Simulation summary

Y2SSe2 (Immm) was studied in r²SCAN, where its unit-cell volume (10 atoms) equals 279.1 Å³.
Within optB86b-vdW, Pt₂AgIn (P4/mmm, no. 123) is found to have a unit-cell volume of 66.99 Å³, a number of atoms in the cell of 4 and a volume per atom of 16.75 Å³.
PbSe₂ (Pnnm, no. 58) was studied in HSE06, where its unit-cell volume equals 193.5 Å³, its number of atoms in the cell equals 6 and its volume per atom equals 32.25 Å³.
Within r2SCAN+rVV10, LaAgMgSe₃ (Pnma, no. 62) is found to have a unit-cell volume of 556.3 Å³, a number of formula units Z of 4 and a volume per atom of 23.18 Å³.
Ni₄ZnSb₂ (R3m, no. 160) was studied in r²SCAN, where its unit-cell volume (hexagonal axes) equals 298.6 Å³, its number of formula units Z equals 3 and its volume per atom equals 14.22 Å³.
Within r²SCAN, LaPmO₃ (Cm, no. 8) is found to have a unit-cell volume (Z = 6) of 480.6 Å³.
Within N12-SX, IrGa₂ (Fm3̄m, no. 225) is found to have a unit-cell volume (Z = 4) of 204.3 Å³.
Within r²SCAN, NiMoN₂ (P6₃/mmc, no. 194) is found to have a unit-cell volume of 75.28 Å³, a number of atoms in the cell of 8 and a volume per atom of 9.410 Å³.
Within r2SCANh, TlCd₁₅Be₄S₂₀ (P1, no. 1) is found to have a unit-cell volume of 1825 Å³, a number of formula units Z of 2 and a volume per atom of 22.81 Å³.
Li₂CaVF₈ (I4̄, no. 82) was studied in PBE+U, where its unit-cell volume (24 atoms) equals 266.2 Å³.
KNa2Au3BiSb (R3m) was studied in PBEsol, where its unit-cell volume (hexagonal axes) equals 620.9 Å³ and its number of formula units Z equals 3.
MgSn₃PbSe₃Te₂ (Cm, no. 8) was studied in PBE, where its unit-cell volume equals 589.4 Å³, its number of atoms in the cell equals 20 and its volume per atom equals 29.47 Å³.